At the r2SCAN meta-GGA level, hexagonal YPd₆Ga₄ in #187 shows an energy above the ground-state hull of 0.0 meV/atom, an atomisation energy per atom of 4.43 eV atom⁻¹, a density of states at the Fermi level of 0.50 per eV per atom, an unenhanced Sommerfeld coefficient γ of 13.0 mJ/(mol K²) and a crystal density of 9.38 g/cc.
According to r2SCAN meta-GGA, tetragonal Mg₂Ir in #139 has an energy above the ground-state hull of 16 meV/atom, an atomisation energy per atom of 3.87 eV atom⁻¹, a density of states at the Fermi level of 0.29 per eV per atom, an unenhanced Sommerfeld coefficient γ of 2.01 mJ/(mol K²), a crystal density of 8.07 g/cc and a formation enthalpy with spin-orbit coupling of -0.331 eV atom⁻¹.